Calculated properties

Crystal & Symmetry & Theory & Result \\
\hline
Fe8Co2Ge & C2/m & r2SCAN meta-GGA & 44 component of the elastic stiffness tensor in Voigt notation 123 GPa; 55 component of the elastic stiffness tensor in Voigt notation 110 GPa; 66 component of the elastic stiffness tensor in Voigt notation 125 GPa; 15 component of the elastic stiffness tensor in Voigt notation 42.2 GPa; 25 component of the elastic stiffness tensor in Voigt notation 6.4 GPa; 35 component of the elastic stiffness tensor in Voigt notation -35.8 GPa \\
LaRuGeSi & P2$_{1}$/m, no. 11 & r2SCAN meta-GGA & 11 component of the elastic stiffness tensor in Voigt notation 225 GPa; 12 component of the elastic stiffness tensor in Voigt notation 95.4 GPa; 13 component of the elastic stiffness tensor in Voigt notation 64.3 GPa; 22 component of the elastic stiffness tensor in Voigt notation 166 GPa; 23 component of the elastic stiffness tensor in Voigt notation 72.7 GPa; 33 component of the elastic stiffness tensor in Voigt notation 219 GPa \\
ZnAlON & Pmc2$_{1}$, no. 26 & r2SCAN meta-GGA & 44 component of the elastic stiffness tensor in Voigt notation 48.3 GPa; 55 component of the elastic stiffness tensor in Voigt notation 70.1 GPa; 66 component of the elastic stiffness tensor in Voigt notation 75.1 GPa \\
Bi2CoRuO8 & Cmmm & r2SCAN+U & 44 component of the elastic stiffness tensor in Voigt notation 66.3 GPa; 55 component of the elastic stiffness tensor in Voigt notation 86.5 GPa; 66 component of the elastic stiffness tensor in Voigt notation 33.6 GPa \\
Zr$_{2}$ZnP & P2$_{1}$/m, no. 11 & r2SCAN meta-GGA & 44 component of the elastic stiffness tensor in Voigt notation 138 GPa; 55 component of the elastic stiffness tensor in Voigt notation 83.1 GPa; 66 component of the elastic stiffness tensor in Voigt notation 80.1 GPa; 15 component of the elastic stiffness tensor in Voigt notation -22.8 GPa; 25 component of the elastic stiffness tensor in Voigt notation 14.4 GPa; 35 component of the elastic stiffness tensor in Voigt notation -2.2 GPa \\
Ba$_{2}$InSi & Amm2, no. 38 & r2SCAN meta-GGA & 11 component of the elastic stiffness tensor in Voigt notation 62.7 GPa; 12 component of the elastic stiffness tensor in Voigt notation 16.9 GPa; 13 component of the elastic stiffness tensor in Voigt notation 13.6 GPa; 22 component of the elastic stiffness tensor in Voigt notation 56.5 GPa; 23 component of the elastic stiffness tensor in Voigt notation 20.0 GPa; 33 component of the elastic stiffness tensor in Voigt notation 43.4 GPa \\
C$_{10}$H$_{18}$N$_{8}$O$_{14}$U & P$\bar{1}$, no. 2 & r2SCAN+rVV10 & 24 component of the elastic stiffness tensor in Voigt notation 1.9 GPa; 25 component of the elastic stiffness tensor in Voigt notation 2.1 GPa; 26 component of the elastic stiffness tensor in Voigt notation 0.7 GPa; 34 component of the elastic stiffness tensor in Voigt notation 1.9 GPa; 35 component of the elastic stiffness tensor in Voigt notation -1.1 GPa; 36 component of the elastic stiffness tensor in Voigt notation -1.4 GPa \\
BaMnGe$_{2}$S$_{6}$ & C2/c, no. 15 & r2SCAN meta-GGA & 46 component of the elastic stiffness tensor in Voigt notation 2.5 GPa \\
Pd$_{3}$Pt$_{2}$Zn & Cmmm, no. 65 & r2SCAN meta-GGA & 11 component of the elastic stiffness tensor in Voigt notation 262 GPa; 12 component of the elastic stiffness tensor in Voigt notation 185 GPa; 13 component of the elastic stiffness tensor in Voigt notation 181 GPa; 22 component of the elastic stiffness tensor in Voigt notation 255 GPa; 23 component of the elastic stiffness tensor in Voigt notation 165 GPa; 33 component of the elastic stiffness tensor in Voigt notation 255 GPa \\
BaPtZn$_{3}$ & Imma, no. 74 & r2SCAN meta-GGA & 11 component of the elastic stiffness tensor in Voigt notation 79.3 GPa; 12 component of the elastic stiffness tensor in Voigt notation 30.1 GPa; 13 component of the elastic stiffness tensor in Voigt notation 74.4 GPa; 22 component of the elastic stiffness tensor in Voigt notation 125 GPa; 23 component of the elastic stiffness tensor in Voigt notation 31.0 GPa; 33 component of the elastic stiffness tensor in Voigt notation 100 GPa \\
Sc$_{2}$S$_{3}$ & Fddd, no. 70 & r2SCAN meta-GGA & 11 component of the elastic stiffness tensor in Voigt notation 104 GPa; 12 component of the elastic stiffness tensor in Voigt notation 32.8 GPa; 13 component of the elastic stiffness tensor in Voigt notation 41.2 GPa; 22 component of the elastic stiffness tensor in Voigt notation 125 GPa; 23 component of the elastic stiffness tensor in Voigt notation 24.5 GPa; 33 component of the elastic stiffness tensor in Voigt notation 130 GPa \\
Ag2CdSnSe2S2 & Fmm2 & r2SCAN+rVV10 & 44 component of the elastic stiffness tensor in Voigt notation 13.0 GPa; 55 component of the elastic stiffness tensor in Voigt notation 18.4 GPa; 66 component of the elastic stiffness tensor in Voigt notation 6.0 GPa \\